| compound | space group | method | result |
|---|---|---|---|
| LiPO₃ | Cc, no. 9 | DFT-r2SCAN | cell volume 275.4 Å³; number of atoms in the cell 20; volume per atom 13.77 Å³ |
| YLaSi₂ | Amm2, no. 38 | BLYP | volume of the conventional unit cell (Z = 2) 200.0 Å³ |